Crystal & Space group & Theory & Result \\
\hline
ZrSi3O8 & C2/m & SevenNet-l3i5 (machine-learned potential) & cell volume V 220.9 Å³; number of formula units Z 2 \\
Sc2PdAl6 & P-3m1 & PET-MAD-S 1.6 (machine-learned potential) & unit cell volume 157.0 Å³; number of formula units Z 1; volume per atom 17.44 Å³ \\
BiSBr & P2$_{1}$/m & SCAN+rVV10 & cell volume V (Z = 2) 180.7 Å³; volume per atom 30.12 Å³ \\
SbGa2N3 & P3m1 & PET-OMat-S (machine-learned potential) & unit cell volume 171.8 Å³; number of atoms in the cell 12 \\
SiGe & P$\bar{6}$m2 & r²SCAN+rVV10 & conventional cell volume (4 atoms) 84.69 Å³ \\
GeSn$_{5}$C$_{2}$ & R3m & HSE12s & cell volume (hexagonal axes, 24 atoms) 527.7 Å³ \\
Rb$_{11}$Al$_{10}$Si$_{10}$ & I4/m & r²SCAN+rVV10 & unit cell volume (Z = 2) 2394 Å³ \\
Y$_{6}$BiP$_{3}$Se$_{2}$ & C2/m & r2SCAN meta-GGA & unit cell volume 590.9 Å³; number of atoms in the cell 24 \\
KB12Si & P4/mmm & DFT (PBEsol) & unit cell volume (Z = 1) 143.5 Å³ \\
NaO$_{2}$Cl & Cmcm & HSE06 hybrid DFT & volume of the unit cell (Z = 4) 260.0 Å³ \\
rutile HfO2 & P42/mnm & PBE0 & cell volume V 75.50 Å³; number of formula units Z 2 \\
Zr2PtSe3STe2 & Cm & PET-OMat-S+D3(BJ) (machine-learned potential) & unit cell volume 430.9 Å³; number of atoms in the cell 18; volume per atom 23.94 Å³ \\
NaLi$_{3}$Be$_{2}$Te$_{3}$S & Cm & r²SCAN+rVV10 & cell volume V 421.4 Å³; number of formula units Z 2 \\
LaLu$_{2}$AlO$_{6}$ & Pmn2$_{1}$ & DFT (PBEsol) & unit-cell volume 261.1 Å³; number of atoms in the cell 20 \\
TiPd$_{4}$Zn$_{3}$ & I4/mmm & r2SCAN meta-GGA & unit cell volume 228.3 Å³; number of atoms in the cell 16 \\
GeZrTi2O8 & I-4m2 & DFT (PBE) & conventional cell volume (Z = 2) 288.6 Å³; volume per atom 12.03 Å³ \\